{"compound": "AlNi2Sb", "space_group": "No. 31", "method": "optB88-vdW", "remark": "doubtful: it relaxed to a cell whose proportions differ from the given one's by over 8%", "conventional cell volume (Z = 2) [Å³]": 123.8}
{"compound": "A15 AuNb3", "method": "rev-vdW-DF2", "conventional cell volume (8 atoms) [Å³]": 141.3, "volume per atom [Å³]": 17.66}
{"compound": "Sm(CO3)(OH)", "space_group": "No. 19", "method": "r2SCAN meta-GGA", "conventional cell volume [Å³]": 294.8, "number of atoms in the cell": 28}
{"compound": "Cr2ZnN", "space_group": "P63/mmc", "method": "DFT (PBEsol)", "conventional cell volume (8 atoms) [Å³]": 83.85, "volume per atom [Å³]": 10.48}
{"compound": "CaAgSb", "space_group": "P-6m2", "method": "DFT (PBEsol)", "conventional cell volume (9 atoms) [Å³]": 224.7, "volume per atom [Å³]": 24.96}
{"compound": "SnAg4Sc", "space_group": "No. 191", "method": "r2SCAN meta-GGA", "conventional cell volume (6 atoms) [Å³]": 116.2}
{"compound": "NiCo3Fe4", "space_group": "No. 139", "method": "DFT (PBEsol)", "conventional cell volume (Z = 2) [Å³]": 175.6}
{"compound": "Zn5Sr", "space_group": "No. 191", "method": "PET-OMat-S (machine-learned potential)", "conventional cell volume [Å³]": 114.6, "number of atoms in the cell": 6}